## potassium calcium tantalum oxide (KCaTa2O6) (Pmn21, No. 31)
r2SCAN results
unit cell volume: 250.6 Å³
number of atoms in the cell: 20

## Ag5Se2Cl (C2/m, No. 12)
r2SCAN results
unit cell volume (Z = 2): 344.5 Å³
volume per atom: 21.53 Å³